Crystal  Space group  Theory  Remark  Total magnetic moment [μB per formula unit]
Nb5Ir13Pd2  I4/mmm  r2SCAN  -  0.00
orthorhombic Au2PdHf  Pmmn, No. 59  r2SCAN  -  0.00
orthorhombic Co3Fe2Mn6Ge  Amm2, No. 38  PBEsol  another spin order may be lower  22.42
BaMg3(PO4)2(SO4)  P-3  r2SCAN+rVV10  -  0.00